Within DFT-r2SCAN, Ti2NiAl (space group P4/mmm) is found to have a volume of 15 Å³ per atom.